Formula & Space group & Functional & Result \\
\hline
NiIn₃ & P4₂/mnm & r2SCAN+rVV10 & volume of the unit cell 331.7 Å³; number of formula units Z 4; volume per atom 20.73 Å³ \\
Pb₂ZnO₂Br₂ & C2/m & r2SCAN+rVV10 & unit-cell volume 297.2 Å³; number of atoms in the cell 14; volume per atom 21.23 Å³ \\
BaPdZn2 & R3m & DFT (PBEsol) & volume of the unit cell (hexagonal axes) 282.1 Å³; number of atoms in the cell 12 \\
BaSrBiI & R3m & optB88-vdW & volume of the conventional unit cell (hexagonal axes) 537.8 Å³; number of atoms in the cell 12 \\
Ag₃AuSn & Cm & MACE-MPA-0 (machine-learned potential) & cell volume V (Z = 2) 191.3 Å³ \\
ordered CdS₀.₂Te₀.₈ & I4/m & MACE-MPA-0 (machine-learned potential) & unit cell volume 550.8 Å³; number of atoms in the cell 20; volume per atom 27.54 Å³ \\
Ti₃Nb & Pm3̄m & rev-vdW-DF2 & conventional cell volume (4 atoms) 69.34 Å³; volume per atom 17.33 Å³ \\
CaSi2 & Fm-3m & r2SCAN meta-GGA & unit cell volume (Z = 4) 289.4 Å³ \\
RuB & Immm & r2SCAN meta-GGA & unit cell volume 82.02 Å³; number of atoms in the cell 8; volume per atom 10.25 Å³ \\
TaHfInC & P6̄m2 & r2SCAN meta-GGA & unit cell volume 130.9 Å³; number of atoms in the cell 8; volume per atom 16.36 Å³ \\
GdSeF & P4/nmm & r2SCAN meta-GGA & unit-cell volume (6 atoms) 109.9 Å³ \\
TaNi₇As₂ & I4/mmm & DFT (PBEsol) & unit cell volume 252.9 Å³; number of atoms in the cell 20; volume per atom 12.64 Å³ \\
Sr₂Pd₄As₃ & I4̄m2 & DFT (PBEsol) & cell volume V (18 atoms) 365.6 Å³ \\
Ti₄IrCu & P4/mmm & DFT-LDA & volume of the conventional unit cell (Z = 1) 87.40 Å³ \\
PbS & P6₃/mmc & r2SCAN meta-GGA & unit cell volume 108.0 Å³; number of atoms in the cell 4 \\
Ta₄Rh & I4/m & r2SCAN meta-GGA & unit cell volume 170.7 Å³; number of atoms in the cell 10 \\
MgHgS2 & P3m1 & WC & unit-cell volume 195.3 Å³; number of atoms in the cell 8; volume per atom 24.42 Å³ \\
LuScInF7 & Immm & SevenNet-0 (machine-learned potential) & cell volume V 632.1 Å³; number of atoms in the cell 40 \\
NaScS2 & I41/amd & r2SCAN meta-GGA & unit cell volume (Z = 4) 313.6 Å³ \\
SrGa₂ & P6/mmm & revTPSS & volume of the conventional unit cell (3 atoms) 75.93 Å³ \\
Na3PaZr2Se6 & P-1 & r2SCAN meta-GGA & volume of the unit cell 285.8 Å³; number of formula units Z 1 \\
La₂NCl & R3̄m & HSE06 hybrid DFT & conventional cell volume (hexagonal axes) 261.9 Å³; number of formula units Z 3; volume per atom 21.82 Å³ \\
Ca₃SiO & Imma & PET-OMat-S (machine-learned potential) & unit cell volume 422.4 Å³; number of atoms in the cell 20 \\
BaCaPrBiO₆ & P1̄ & r2SCAN meta-GGA & conventional cell volume 317.8 Å³; number of atoms in the cell 20 \\